Computed values

Calculations on Co₂YSiP (I4mm, No. 107) with r2SCAN meta-GGA yield a cell volume V of 141.3 Å³, a number of atoms in the cell of 10 and a volume per atom of 14.13 Å³.